First-principles data

crystal  symmetry  functional  constant-volume heat capacity at 50 K [J/(mol K)]  constant-volume heat capacity at 100 K [J/(mol K)]  constant-volume heat capacity at 200 K [J/(mol K)]  constant-volume heat capacity at 298 K [J/(mol K)]  constant-volume heat capacity at 600 K [J/(mol K)]  constant-volume heat capacity at 1000 K [J/(mol K)]
manganese chromium selenide Mn₂CrSe₆  C2/m  r²SCAN+rVV10  63.9  142.2  197.1  211.5  221.4  223.2